First-principles data

A Si-for-As substitution (Si_As) in tetragonal As2O5 (on the 4a site, fractional coordinates 0.72, 0.72, 0) was studied in r2SCAN with HSE06 band edges (remark: further charges may be stable), where its zero-phonon line energy E_ZPL for capture of an electron by the defect with charge 0 equals 2.41 eV, its structural relaxation energy after a defect of charge 0 captures an electron equals 1.19 eV, its mean phonon energy Eph for capture of an electron by the 0 charge state equals 73 meV, its S (Huang–Rhys, lower bound) for e⁻ capture at q = 0 equals 16.3, its classical energy barrier to non-radiative electron capture by the defect in charge state 0 equals 0.31 eV and its emission peak energy for radiative electron capture in charge state 0 equals 1.21 eV.

Within r2SCAN+rVV10, Ir(111) deposited on fluorite-type CdF2(111) is found to have a metal–substrate distance of 2.13 angstrom.